TiRu$_2$NbO$_8$ in Cmmm, #65 / DFT-LDA (remark: another spin order may be lower) / total spin moment: 1.42 μB/formula unit